Cs2HgZn2H6 [P-1, #2] / r2SCAN / electron effective mass for density of states calculations 0.84 m0 / effective density of states in the conduction band at 300 K 1.9e+19 per cm³ / energy separation between the two lowest conduction bands 0.88 eV / hole effective mass mh* 0.88 m0 / m*_DOS,h 1.3 m0 / 300 K effective density of valence-band states NV 3.9e+19 per cm³
NaSc2UO6 [R3] / r2SCAN+U / electron effective mass for density of states calculations 12 m0 / effective density of states in the conduction band at 300 K 1e+21 per cm³ / energy distance to the next-lowest conduction band with the same spin orientation 0.06 eV / spin splitting between the conduction band edges 0.31 eV / m*_DOS,h 27 m0 / 300 K effective density of valence-band states NV 3.5e+21 per cm³
Rb2HgGeO4 [I-4] / r2SCAN / electron effective mass for density of states calculations 0.43 m0 / effective density of states in the conduction band at 300 K 7.1e+18 per cm³ / energy separation between the two lowest conduction bands 4.09 eV / hole effective mass mh* 9.1 m0 / m*_DOS,h 18 m0 / 300 K effective density of valence-band states NV 1.9e+21 per cm³
YAgS2 [P3m1, #156] / r2SCAN / electron effective mass for density of states calculations 2.7 m0 / effective density of states in the conduction band at 300 K 1.1e+20 per cm³ / energy separation between the two lowest conduction bands 1.55 eV / hole effective mass mh* 1.1 m0 / m*_DOS,h 4.4 m0 / 300 K effective density of valence-band states NV 2.3e+20 per cm³
Cs2PdIrO6 [P-3m1, #164] / r2SCAN / electron effective mass for density of states calculations 13 m0 / effective density of states in the conduction band at 300 K 1.2e+21 per cm³ / energy distance to the next-lowest conduction band with the same spin orientation 0.00 eV / hole effective mass mh* 5.2 m0 / m*_DOS,h 7.2 m0 / 300 K effective density of valence-band states NV 4.9e+20 per cm³
KAc2(IO6)(O2) [P2/m, #10] / r2SCAN / electron effective mass for density of states calculations 0.86 m0 / effective density of states in the conduction band at 300 K 2e+19 per cm³ / energy separation between the two lowest conduction bands 2.16 eV / hole effective mass mh* 3.5 m0 / m*_DOS,h 3.8 m0 / 300 K effective density of valence-band states NV 1.9e+20 per cm³
RbGa(SeO3)(SeO4) [R-3m, #166] / r2SCAN / electron effective mass for density of states calculations 0.72 m0 / effective density of states in the conduction band at 300 K 1.5e+19 per cm³ / energy separation between the two lowest conduction bands 0.15 eV / hole effective mass mh* 2.6 m0 / m*_DOS,h 4.0 m0 / 300 K effective density of valence-band states NV 2e+20 per cm³
C6H4Br2S3 [P21/c, #14] / r2SCAN+rVV10 / electron effective mass for density of states calculations 6.5 m0 / effective density of states in the conduction band at 300 K 4.2e+20 per cm³ / energy separation between the two lowest conduction bands 0.00 eV / hole effective mass mh* 3.0 m0 / m*_DOS,h 5.4 m0 / 300 K effective density of valence-band states NV 3.1e+20 per cm³
Rb3UPu2Se6 [C2/m] / r2SCAN+rVV10 / electron effective mass for density of states calculations 6.9 m0 / effective density of states in the conduction band at 300 K 4.5e+20 per cm³ / energy distance to the next-lowest conduction band with the same spin orientation 0.04 eV / spin splitting between the conduction band edges 0.90 eV / hole effective mass mh* 4.9 m0 / m*_DOS,h 7.8 m0
CaThN2 [I41/amd, #141] / r2SCAN / electron effective mass for density of states calculations 0.51 m0 / effective density of states in the conduction band at 300 K 9.3e+18 per cm³ / energy separation between the two lowest conduction bands 1.94 eV / hole effective mass mh* 0.99 m0 / m*_DOS,h 4.6 m0 / 300 K effective density of valence-band states NV 2.5e+20 per cm³
RaLaCrTiO6 [F-43m, #216] / r2SCAN+U / electron effective mass for density of states calculations 2.2 m0 / effective density of states in the conduction band at 300 K 8e+19 per cm³ / energy distance to the next-lowest conduction band with the same spin orientation 0.32 eV / hole effective mass mh* 3.5 m0 / m*_DOS,h 4.3 m0 / 300 K effective density of valence-band states NV 2.3e+20 per cm³
rhombohedral EuOF / r2SCAN / electron effective mass for density of states calculations 9.3 m0 / effective density of states in the conduction band at 300 K 7.1e+20 per cm³ / energy distance to the next-lowest conduction band with the same spin orientation 0.00 eV / hole effective mass mh* 11 m0 / m*_DOS,h 7.3 m0 / 300 K effective density of valence-band states NV 5e+20 per cm³